Simulation summary

[r2SCAN] Tl₃NbBr₂F₆ [P3̄m1]: calculated band-gap energy = 2.27 eV